Computed values

formula & functional & work of separation [J/m^2] & shortest distance across the interface [Å] & interfacial dipole [eV] \\
\hline
SrS(100)/LuVO4(110) junction & r2SCAN+rVV10 & 0.484 & 2.52 & -0.618 \\
P41212 TeO2(101) on P213 RuSi(100) & r2SCAN+rVV10 & 1.68 & 1.68 & 0.830 \\